HSE gives Hg2Be3Se3Te2 in Cm, monoclinic (under uniaxial strain of -2% in the [010] direction) a cell volume per atom of 23.2 Å^3/atom.
r²SCAN predicts that CdAl2Te4 in P4/nbm, tetragonal has a cell volume per atom of 31.1 Å^3/atom.